Simulation summary

formula	space group	method	result
PtRhO4	I4_1md, tetragonal	r²SCAN	cell volume 255.1 Å³; number of atoms in the cell 24
Au2CaSiS4	Pmn21	PBEsol	cell volume (16 atoms) 350.8 Å³
PbHfO2S	P4/mmm, tetragonal	RPBE	cell volume (Z = 1) 90.92 Å³
Pb2Pd3Al	R-3m	PET-MAD-S 1.6 (machine-learned potential)	cell volume (hexagonal axes, 18 atoms) 340.5 Å³; volume per atom 18.92 Å³
RbPb2Cl5	P21/c	r2SCAN+rVV10	cell volume (32 atoms) 886.1 Å³
Th3IrTe2	C2/m, monoclinic	r2SCAN+rVV10	cell volume 735.1 Å³; number of atoms in the cell 24; volume per atom 30.63 Å³
Ca3Au4	R-3, rhombohedral	r²SCAN	cell volume (hexagonal axes, 42 atoms) 974.0 Å³
K4CaCu2O4	P4_12_12, tetragonal	r2SCAN+U	cell volume (Z = 4) 836.0 Å³; volume per atom 19.00 Å³
TiPb	Cmcm, orthorhombic	LDA	cell volume 166.3 Å³; number of atoms in the cell 8; volume per atom 20.78 Å³
Mg2SiSe4	Pmn2_1, orthorhombic	HSEsol	cell volume 366.1 Å³; number of atoms in the cell 14; volume per atom 26.15 Å³
SrO2	Cmcm, orthorhombic	PBEsol	cell volume 205.6 Å³; number of formula units Z 4; volume per atom 17.13 Å³
TaInS2	P-6m2	PBE	cell volume 85.71 Å³; number of atoms in the cell 4
Li2ClBr	P3m1, trigonal	r²SCAN	cell volume 91.75 Å³; number of atoms in the cell 4
B2AsN	R3m, rhombohedral	PBEsol	cell volume (hexagonal axes, 24 atoms) 230.7 Å³
Tl2PbW2O8	R-3m, rhombohedral	r2SCAN+rVV10	cell volume (hexagonal axes) 673.5 Å³; number of atoms in the cell 39
AuTl2Bi	Cmcm, orthorhombic	vdW-DF-cx	cell volume 446.2 Å³; number of formula units Z 4; volume per atom 27.89 Å³
In6CrO12	R-3, rhombohedral	CHGNet 0.3.0 (machine-learned potential)	cell volume (hexagonal axes) 707.5 Å³; number of formula units Z 3; volume per atom 12.41 Å³
SrPbMn2Cl8	I-4m2	r2SCAN+U+rVV10	cell volume 711.4 Å³; number of formula units Z 2
NiAs2S4	Pbam, orthorhombic	r2SCAN+rVV10	cell volume 305.6 Å³; number of atoms in the cell 14
NiPS3	C2/m, monoclinic	r2SCAN+rVV10	cell volume 370.6 Å³; number of atoms in the cell 20; volume per atom 18.53 Å³
SnBiSe3	P2_1/m, monoclinic	r²SCAN	cell volume 294.4 Å³; number of atoms in the cell 10
SrAgIn2Ge	I4mm	SevenNet-l3i5 (machine-learned potential)	cell volume 257.5 Å³; number of atoms in the cell 10
SrCaO2	I41/amd	r²SCAN	cell volume 248.2 Å³; number of formula units Z 4
AgS	R-3m, rhombohedral	r2SCAN+rVV10	cell volume (hexagonal axes, 12 atoms) 258.5 Å³